formula	space group	method	result
trigonal CaMg₅As₄	P-3m1	MACE-MPA-0 (machine-learned potential)	unit cell volume 228.3 Å³; number of atoms in the cell 10; volume per atom 22.83 Å³
CuAgBi2O4	C2/m	r²SCAN+rVV10	conventional cell volume 273.8 Å³; number of atoms in the cell 16